DFT results

Calculations on GaZn4Ag5 (No. 123) with r2SCAN yield a nearest-neighbour bond length d(Ag–Zn) of 2.71 Å and a nearest-neighbour bond length d(Ag–Ga) of 2.81 Å. Calculations on C14H34CuN4O18S2 (No. 2) with r²SCAN+rVV10 yield a nearest-neighbour bond length d(H–O) of 0.97 Å, a nearest-neighbour bond length d(N–H) of 1.03 Å, a nearest-neighbour bond length d(H–C) of 1.08 Å, a nearest-neighbour bond length d(N–C) of 1.33 Å, a nearest-neighbour bond length d(O–S) of 1.47 Å and a nearest-neighbour bond length d(Cu–O) of 1.97 Å. Calculations on Na3Np2ZrS6 (C2/m) with r2SCAN yield a nearest-neighbour bond length d(Zr–S) of 2.62 Å, a nearest-neighbour bond length d(Np–S) of 2.79 Å and a nearest-neighbour bond length d(Na–S) of 2.85 Å. Calculations on RuCoCsP2 (No. 119) with r2SCAN yield a nearest-neighbour bond length d(Co–P) of 2.26 Å, a nearest-neighbour bond length d(Ru–P) of 2.26 Å and a nearest-neighbour bond length d(Cs–P) of 3.65 Å. With r2SCAN, we obtain for MgZrP (P4/nmm) a nearest-neighbour bond length d(Mg–P) of 2.56 Å and a nearest-neighbour bond length d(Zr–P) of 2.78 Å. Calculations on Nb4Zr9O3 (No. 194) with r2SCAN yield a nearest-neighbour bond length d(Zr–O) of 2.26 Å and a Nb–Nb nearest-neighbor distance of 2.73 Å. Calculations on CaRuO3 (P6322) with r2SCAN yield a nearest-neighbour bond length d(Ru–O) of 2.00 Å and a nearest-neighbour bond length d(Ca–O) of 2.37 Å. Calculations on ordered Cs0.75Li0.25Br (No. 62) with r²SCAN+rVV10 yield a nearest-neighbour bond length d(Li–Br) of 2.49 Å and a nearest-neighbour bond length d(Cs–Br) of 3.45 Å.